DFT results

formula & space group & theory & result \\
\hline
trigonal MgSiTe3Tl & P-31m & r2SCAN+rVV10 & unit cell volume 386.8 Å³; number of atoms in the cell 12; volume per atom 32.23 Å³ \\
hexagonal Ba5Br2O9Ru2 & P63/mmc & r2SCAN & unit cell volume (36 atoms) 763.2 Å³ \\
CsAs2S3 & Pmmn & r2SCAN+rVV10 & unit cell volume 742.1 Å³; number of formula units Z 4 \\
monoclinic CuF9Rb7 & C2/m & r2SCAN & unit cell volume (Z = 2) 714.0 Å³ \\
orthorhombic In5O2P3S & Pmm2 & PBEsol & unit cell volume (11 atoms) 267.7 Å³ \\
monoclinic LaO3Sc & P21/m & SevenNet-l3i5+D3(BJ) (machine-learned potential) & unit cell volume (Z = 2) 157.1 Å³ \\
hexagonal GaPtU & P-62m & PBEsol & unit cell volume (Z = 3) 168.6 Å³ \\
CsCl-type CsI & Pm-3m & PBE & unit cell volume (2 atoms) 101.5 Å³ \\
MnFe2Ni & P4/mmm & MACE-MPA-0 (machine-learned potential) & unit cell volume 44.92 Å³; number of atoms in the cell 4 \\
rhombohedral CoGeTe & R3 & r2SCAN & unit cell volume (hexagonal axes) 673.9 Å³; number of atoms in the cell 36 \\
bcc Si & Im-3m & MS2 & unit cell volume 28.49 Å³; number of atoms in the cell 2; volume per atom 14.25 Å³ \\
PbGeCl2I2 & R-3m & LDA & unit cell volume (hexagonal axes) 536.2 Å³; number of formula units Z 3; volume per atom 29.79 Å³ \\